Computed values

Formula	Symmetry	Functional	Remark	Result
P-4m2 HgCdTe2(001) [zincblende (100)] on an I4/mmm Ba2ZnN2(001) substrate	-	r2SCAN+rVV10 with HSE06 band edges	-	valence band offset ΔE_v (positive if lower in Ba2ZnN2) -1.10 eV; conduction band offset ΔE_c (positive if lower in Ba2ZnN2) -1.85 eV
C5H3CdN5O2	P21/c	r2SCAN+rVV10	-	band-gap shift per unit pressure -88.9 meV/GPa; computed V(dE_g/dV) 1.30 eV; computed slope of the minimum direct gap vs. ln(V/V_0) 1.07 eV; bulk modulus 14.7 GPa
In0.6875Ga0.3125Sb/InSb on In0.8125Al0.1875Sb(110)	-	HSE06 with spin–orbit coupling	a layer has next to no gap	conduction band offset ΔE_c (positive if lower in In0.6875Ga0.3125Sb) 0.181 eV; valence band offset ΔE_v (positive if lower in InSb) -0.028 eV; computed band gap E_g of In0.6875Ga0.3125Sb -0.040 eV; computed band gap E_g of InSb 0.114 eV
Au-Zn-Ga compound Au4Zn2Ga	Cmcm	r2SCAN meta-GGA	-	electronic density of states at the Fermi level N(E_F) 0.27 per eV per atom
Fe2(HPO3)3	P63/m	r2SCAN+U	-	ΔE_hull 65 meV/atom; density 2.81 g/cm³
MgCoGa4	Pmma	r2SCAN meta-GGA	-	ε″ (interband, 3 eV) 29; ε″ (interband, 5 eV) 8.0
C2H8CdN4O8Re2S2	P-1	r2SCAN+rVV10 shifted to the HSE06 gap	-	zero-frequency electronic refractive index 1.92; high-frequency dielectric constant ε_∞ 3.69; RI at 589 nm 1.97; Δn(λ → ∞) 0.128; birefringence (λ = 589 nm) 0.139; Abbe no. 25
ThSnNSeI	P4/nmm	HSE06 hybrid DFT	-	E_form -1.31 eV/atom